Simulation summary

Compound & Symmetry & Functional & Result \\
\hline
TiMgLa$_2$O$_6$ & R$\bar{3}$, No. 148 & r²SCAN & cell volume V (hexagonal axes, Z = 3) 364.2 Å³; volume per atom 12.14 Å³ \\
CsLaW2O8 & P-3m1 & r²SCAN & unit cell volume 275.8 Å³; number of formula units Z 1 \\
ferroelectric orthorhombic ZrO$_2$ & - & r²SCAN & unit cell volume 136.7 Å³; number of formula units Z 4; volume per atom 11.39 Å³ \\
TiAlSiN & P6$_3$mc, No. 186 & GGA-PBEsol & conventional cell volume 95.39 Å³; number of formula units Z 2 \\
CuPt-type GaCuS$_2$ & - & r²SCAN & volume of the unit cell (hexagonal axes) 208.5 Å³; number of formula units Z 3 \\
WMo$_2$S$_5$Se & P3m1, No. 156 & PBE+D3(BJ) & conventional cell volume 158.6 Å³; number of atoms in the cell 9 \\
A15 IrCr$_3$ & - & GGA-PBEsol & unit cell volume (8 atoms) 96.79 Å³ \\
CoCuSi2 & Pmn21 & GGA-PBE & volume of the unit cell (Z = 2) 100.5 Å³ \\
YLaO$_3$ & P6$_3$/mmc, No. 194 & HSE & unit cell volume 166.0 Å³; number of formula units Z 2 \\
Li$_8$SeS$_3$ & Pm$\bar{3}$m, No. 221 & MACE-MPA-0 (machine-learned potential) & cell volume (12 atoms) 196.2 Å³; volume per atom 16.35 Å³ \\
Sn$_4$Cs$_7$I$_3$ & P$\bar{4}$3m, No. 215 & r²SCAN+rVV10 & unit-cell volume (14 atoms) 771.7 Å³ \\
TiTaN & Cmmm & PW91 & unit cell volume (Z = 4) 156.7 Å³ \\